Computed values

| Crystal | Space group | Case | Theory | Result |
|---|---|---|---|---|
| Pt2Mo-type MoNi2 | Immm | - | DFT-HSE06 | density of states within about 0.2 eV of the Fermi energy 0.444 states/eV per atom; average electron speed at the Fermi level 5.976 10⁵ m/s |
| tetragonal Sc5HfAg4 | P4/mmm, No. 123 | - | DFT-PBEsol | density of states within about 0.2 eV of the Fermi energy 0.976 states/eV per atom; Hill-averaged shear modulus G_H 37.40 GPa; Young's modulus (Voigt–Reuss–Hill average) 98.36 GPa; elastic stiffness c11 126.3 GPa; elastic stiffness c12 65.49 GPa; elastic stiffness c13 74.55 GPa |
| trigonal ordered Zr0.75Ti0.25As(11-20) surface | P3m1, No. 156 | 7.5 Å thick film | r2SCAN+SOC | density of states within about 0.2 eV of the Fermi energy 0.630 states/eV per atom |
| Cu2GaTiS4 | I-4 | on the lattice of Cu2GaAlS4 | WC | density of states within about 0.2 eV of the Fermi energy 0.355 states/eV per atom; spin polarisation near the Fermi level 98.74 %; largest on-site spin moment 0.852 μ_B |
| tetragonal Rh4Ru5 | I4/mmm, No. 139 | cell parameters taken from Rh4Ni5 | DFT-PBEsol | density of states within about 0.2 eV of the Fermi energy 0.812 states/eV per atom |
| orthorhombic La3Pt2NiZnSn2(010) surface | Amm2, No. 38 | 6.5 Å thick film | r2SCAN+rVV10 | density of states within about 0.2 eV of the Fermi energy 0.646 states/eV per atom |
| rhombohedral ordered Mg0.25Hg0.75S0.5Se0.5 | R-3m, No. 166 | cell parameters taken from MgPb3S2Se2 | DFT-PBEsol | density of states within about 0.2 eV of the Fermi energy 0.492 states/eV per atom |
| trigonal SiGeSb | P-3m1, No. 164 | - | r2SCAN+SOC | density of states within about 0.2 eV of the Fermi energy 0.013 states/eV per atom |
| orthorhombic CuCo2Sn2 | Pmma, No. 51 | (100) biaxial strain, ε_∥ = +1.6%, ε_⊥ = 0 | DFT-r2SCAN | density of states within about 0.2 eV of the Fermi energy 0.494 states/eV per atom; spin polarisation near the Fermi level -16.52 %; largest on-site spin moment 1.031 μ_B |
| monoclinic Rh5Ge | C2/m, No. 12 | 9 GPa | DFT-PBEsol | density of states within about 0.2 eV of the Fermi energy 1.092 states/eV per atom |
| orthorhombic MgTiCdGa | Pmmm, No. 47 | (010) biaxial strain, ε = -1% | DFT-HSE06 | density of states within about 0.2 eV of the Fermi energy 0.306 states/eV per atom; average electron speed at the Fermi level 6.349 10⁵ m/s |
| Hf4Fe3Co | P4/mmm | - | PBEsol+SOC | density of states within about 0.2 eV of the Fermi energy 0.650 states/eV per atom; largest on-site spin moment 0.338 μ_B; largest single-atom μ_orb (magnitude) 0.020 μ_B |
| trigonal RbIrBiO6 | P312, No. 149 | - | DFT-PBEsol | density of states within about 0.2 eV of the Fermi energy 0.653 states/eV per atom; spin polarisation near the Fermi level 40.55 %; largest on-site spin moment 0.477 μ_B |
| cubic Ir7Hg | Fm-3m, No. 225 | - | MVS | density of states within about 0.2 eV of the Fermi energy 0.830 states/eV per atom |
| 1T-platinum diselenide | - | uniaxial strain ε = +0.5% along [11-20] | r2SCAN+D3(BJ) | density of states within about 0.2 eV of the Fermi energy 0.150 states/eV per atom; total energy per atom referenced to zero strain 0.225 meV atom⁻¹; tension-positive uniaxial stress 0.624 GPa; average electron speed at the Fermi level 3.471 10⁵ m/s |
| orthorhombic Lu3Si7 | Cmmm, No. 65 | - | r2SCAN+SOC | density of states within about 0.2 eV of the Fermi energy 0.215 states/eV per atom |
| orthorhombic Ba3Al4(010) surface | Immm, No. 71 | 12.7 Å thick film | DFT-PBEsol | density of states within about 0.2 eV of the Fermi energy 0.862 states/eV per atom |
| trigonal AuPbBi | P3m1, No. 156 | - | DFT-HSE06 | density of states within about 0.2 eV of the Fermi energy 0.388 states/eV per atom; average electron speed at the Fermi level 11.11 10⁵ m/s |
| trigonal BaLa2Se3 | P-3m1, No. 164 | - | PBEsol+SOC | density of states within about 0.2 eV of the Fermi energy 0.458 states/eV per atom |
| tetragonal Ga4AsBi3 | I-42m, No. 121 | - | r2SCAN-L | density of states within about 0.2 eV of the Fermi energy 0.041 states/eV per atom |
| tetragonal ScAg2Ga | P4/mmm, No. 123 | cell parameters taken from ScPd2Ga | DFT (LDA) | density of states within about 0.2 eV of the Fermi energy 0.443 states/eV per atom; average electron speed at the Fermi level 5.398 10⁵ m/s |
| rhombohedral BaRhAl2 | R-3m, No. 166 | - | DFT (LDA) | density of states within about 0.2 eV of the Fermi energy 0.764 states/eV per atom; average electron speed at the Fermi level 4.886 10⁵ m/s |
| AgCu2SbSe4 | I-42m | - | DFT-PBEsol | density of states within about 0.2 eV of the Fermi energy 0.224 states/eV per atom; Hill-averaged shear modulus G_H 18.30 GPa; Young's modulus (Voigt–Reuss–Hill average) 50.13 GPa; elastic stiffness c11 79.17 GPa; elastic stiffness c12 58.58 GPa; elastic stiffness c13 56.29 GPa |
| tetragonal Cd3SeTe2 | I4/mmm, No. 139 | - | WC | density of states within about 0.2 eV of the Fermi energy 0.382 states/eV per atom |